First-principles data

Q: What does DFT-r2SCAN give for titanium monoboride [Immm, #71]?
A: The net moment is 0.00 μB/formula unit.

Q: What does r2SCAN+rVV10 give for Ti2O3(TeO3) [P21, #4]?
A: The net moment is 0.00 μB/formula unit.

Task: estimate the HSEsol result for Pu2BiSb [P4/mmm, #123] (remark: another spin order may be lower).
Answer: net moment 10.10 μB/formula unit

Q: What does r2SCAN+rVV10 give for Mg5Sn3P6Te2 [I-43m, #217]?
A: The net moment is 0.00 μB/formula unit.

Q: What does DFT-r2SCAN give for NiCu2Zn [P4/mmm, #123]?
A: The net moment is 0.00 μB/formula unit.

Task: estimate the DFT-PBE result for TaCoB [P-62m, #189].
Answer: net moment 0.00 μB/formula unit

Q: What does DFT-r2SCAN give for Hf9VIr3Si [P63/mmc, #194] (remark: the magnetic order is undecided)?
A: The net moment is 1.51 μB/formula unit.

Task: estimate the SCAN0 result for Rb4RhO4 [C2/m] (remark: another spin order may be lower).
Answer: net moment 3.00 μB/formula unit

Q: What does DFT-r2SCAN give for SrFePuN3 [P21/m, #11]?
A: The net moment is 0.00 μB/formula unit.

Task: estimate the MS2 result for MnSb2O6 [P-31m] (remark: other calculations of this phase find no net moment).
Answer: net moment 5.00 μB/formula unit

Q: What does DFT-PBEsol give for GdIr3Pt2 [Cmmm, #65] (remark: another spin order may be lower)?
A: The net moment is 6.88 μB/formula unit.

Task: estimate the DFT-r2SCAN result for Ge3Si13 [P1, #1].
Answer: net moment 0.00 μB/formula unit